DFT (r2SCAN) predicts that Sc3Si5 on Si (001), with interfacial C has an interface energy per unit area of 0.95 J/m2.
hybrid DFT (HSE06) predicts that LaN [Pmmn] has a calculated band gap Eg of 0.90 eV.
r2SCAN + spin-orbit coupling predicts that n-type carriers in pyrochlore La2Ti2O7 has a Seebeck coefficient at 900 K and a carrier concentration of 1e+18 cm⁻³ of -818 μV K⁻¹, a Seebeck coefficient at 900 K and a carrier concentration of 1e+19 cm⁻³ of -620 μV K⁻¹, a Seebeck coefficient at 900 K and a carrier concentration of 1e+20 cm⁻³ of -423 μV K⁻¹ and a Seebeck coefficient at 900 K and a carrier concentration of 1e+21 cm⁻³ of -238 μV K⁻¹.
r2SCAN with HSE06 band edges predicts that the Li(Mg) defect in ordered Mg0.5Zn0.5Se0.5S0.5 [R3m] (at the chemical potential limit most favorable to the defect) (remark: further charges may be stable) has a ΔEf(q = 0) with the Fermi energy at the VBM of 0.88 eV and a ΔEf(q = -1) with the Fermi energy at the VBM of 1.45 eV.